Q: What does PET-OMAD-S (machine-learned potential) give for KYTe2 [R-3m]?
A: The lowest optical phonon at the zone centre (negative if imaginary) is 91.54 cm⁻¹, the mean linear thermal expansion coefficient at 300 K is 19.62 10⁻⁶/K, the mean Grüneisen parameter at 300 K is 1.437, the heat capacity at constant pressure at 300 K is 99.96 J/(mol K) and the entropy at 298.15 K is 177.20 J/(mol K).

Q: What does PET-OMAD-S (machine-learned potential) give for ScNi2Ga [Fm-3m]?
A: The lowest optical phonon at the zone centre (negative if imaginary) is 121.1 cm⁻¹, the mean linear thermal expansion coefficient at 300 K is 14.63 10⁻⁶/K, the mean Grüneisen parameter at 300 K is 2.059, the heat capacity at constant pressure at 300 K is 96.48 J/(mol K) and the entropy at 298.15 K is 133.08 J/(mol K).